Within Boltzmann equation in r2SCAN, with Ag's mass set to 24.3, kesterite-type ZnAg2GeS4 (temperature: 300, mass of: Ag, mass: 24.3) is found to have an average lattice thermal conductivity at 300 K (BTE, r2SCAN) with the atomic mass of one element changed of 1.57 W/(m K), a lattice thermal conductivity along the most conductive direction at 300 K (BTE, r2SCAN, atomic mass of one element changed) of 1.60 W/(m K), a lattice thermal conductivity along the least conductive direction at 300 K (BTE, r2SCAN, one element's atomic mass modified) of 1.52 W/(m K), a ratio of κph along the most conductive direction to that along the least conductive at 300 K with one element assigned a different mass (Boltzmann transport, r²SCAN meta-GGA) of 1.05, an isotopically pure average lattice thermal conductivity at 300 K (r2SCAN, BTE, one element's mass changed) of 1.58 W/(m K) and a r²SCAN BTE mode-averaged phonon linewidth normalized by frequency at 300 K with mass substitution on one element of 6.43 %.
ScCuTe2 [No. 156] (temperature: 300, mass of: Cu, mass: 107.9) was studied in Boltzmann equation in r2SCAN, with Cu's mass set to 107.9, where its average lattice thermal conductivity at 300 K (BTE, r2SCAN) with the atomic mass of one element changed equals 2.84 W/(m K), its lattice thermal conductivity along the most conductive direction at 300 K (BTE, r2SCAN, atomic mass of one element changed) equals 3.05 W/(m K), its lattice thermal conductivity along the least conductive direction at 300 K (BTE, r2SCAN, one element's atomic mass modified) equals 2.43 W/(m K), its ratio of κph along the most conductive direction to that along the least conductive at 300 K with one element assigned a different mass (Boltzmann transport, r²SCAN meta-GGA) equals 1.26, its isotopically pure average lattice thermal conductivity at 300 K (r2SCAN, BTE, one element's mass changed) equals 2.86 W/(m K) and its r²SCAN BTE mode-averaged phonon linewidth normalized by frequency at 300 K with mass substitution on one element equals 3.66 %.
Within Boltzmann equation in r2SCAN, with Sr's mass set to 40.1, Sr2CaUO6 [P21/c] (temperature: 300, mass of: Sr, mass: 40.1) is found to have an average lattice thermal conductivity at 300 K (BTE, r2SCAN) with the atomic mass of one element changed of 3.34 W/(m K), a lattice thermal conductivity along the most conductive direction at 300 K (BTE, r2SCAN, atomic mass of one element changed) of 3.54 W/(m K), a lattice thermal conductivity along the least conductive direction at 300 K (BTE, r2SCAN, one element's atomic mass modified) of 3.22 W/(m K), a ratio of κph along the most conductive direction to that along the least conductive at 300 K with one element assigned a different mass (Boltzmann transport, r²SCAN meta-GGA) of 1.10, an isotopically pure average lattice thermal conductivity at 300 K (r2SCAN, BTE, one element's mass changed) of 3.35 W/(m K) and a r²SCAN BTE mode-averaged phonon linewidth normalized by frequency at 300 K with mass substitution on one element of 3.11 %.
CdGe2O5 [P-1] (temperature: 300, mass of: Cd, mass: 40.1) was studied in Boltzmann equation in r2SCAN, with Cd's mass set to 40.1, where its average lattice thermal conductivity at 300 K (BTE, r2SCAN) with the atomic mass of one element changed equals 5.31 W/(m K), its lattice thermal conductivity along the most conductive direction at 300 K (BTE, r2SCAN, atomic mass of one element changed) equals 6.65 W/(m K), its lattice thermal conductivity along the least conductive direction at 300 K (BTE, r2SCAN, one element's atomic mass modified) equals 4.24 W/(m K), its ratio of κph along the most conductive direction to that along the least conductive at 300 K with one element assigned a different mass (Boltzmann transport, r²SCAN meta-GGA) equals 1.57, its isotopically pure average lattice thermal conductivity at 300 K (r2SCAN, BTE, one element's mass changed) equals 5.34 W/(m K) and its r²SCAN BTE mode-averaged phonon linewidth normalized by frequency at 300 K with mass substitution on one element equals 2.36 %.
Within Boltzmann equation in r2SCAN, with Al's mass set to 7, Al2GeSe [No. 122] (temperature: 300, mass of: Al, mass: 7.0) is found to have an average lattice thermal conductivity at 300 K (BTE, r2SCAN) with the atomic mass of one element changed of 35.25 W/(m K), a lattice thermal conductivity along the most conductive direction at 300 K (BTE, r2SCAN, atomic mass of one element changed) of 36.77 W/(m K), a lattice thermal conductivity along the least conductive direction at 300 K (BTE, r2SCAN, one element's atomic mass modified) of 32.22 W/(m K), a ratio of κph along the most conductive direction to that along the least conductive at 300 K with one element assigned a different mass (Boltzmann transport, r²SCAN meta-GGA) of 1.14, an isotopically pure average lattice thermal conductivity at 300 K (r2SCAN, BTE, one element's mass changed) of 44.80 W/(m K) and a r²SCAN BTE mode-averaged phonon linewidth normalized by frequency at 300 K with mass substitution on one element of 0.72 %.
Within Boltzmann equation in r2SCAN, with Ir's mass set to 95.8, IrSb2 [No. 14] (temperature: 300, mass of: Ir, mass: 95.8) is found to have an average lattice thermal conductivity at 300 K (BTE, r2SCAN) with the atomic mass of one element changed of 21.04 W/(m K), a lattice thermal conductivity along the most conductive direction at 300 K (BTE, r2SCAN, atomic mass of one element changed) of 23.35 W/(m K), a lattice thermal conductivity along the least conductive direction at 300 K (BTE, r2SCAN, one element's atomic mass modified) of 16.98 W/(m K), a ratio of κph along the most conductive direction to that along the least conductive at 300 K with one element assigned a different mass (Boltzmann transport, r²SCAN meta-GGA) of 1.38, an isotopically pure average lattice thermal conductivity at 300 K (r2SCAN, BTE, one element's mass changed) of 21.40 W/(m K) and a r²SCAN BTE mode-averaged phonon linewidth normalized by frequency at 300 K with mass substitution on one element of 0.25 %.